First-principles data

[r2SCAN+rVV10 with HSE06 band edges] PtRb₂Cl₆ (Fm3̄m), O_Cl: ε(-1/0) − Ev = 3.07 eV, Ec − ε(-1/0) = 0.09 eV
[DD-RSH-CAM] 1T-HfSe₂, Al_Hf: ε(-1/0) − Ev = 0.01 eV, Ec − ε(-1/0) = 1.24 eV
[HSE06] Pr₂O₂Te (I4/mmm), F_Te (remark: 4f levels left out): ε(0/+1) − Ev = 2.29 eV, Ec − ε(0/+1) = 0.07 eV
[DD-RSH-CAM] Nb₂Mg₄O₉ (P3̄c1), Li_Mg, 4d site at (1/3, 2/3, 0.02) (remark: further charges may be stable): ε(-1/0) − Ev = 1.89 eV, Ec − ε(-1/0) = 4.93 eV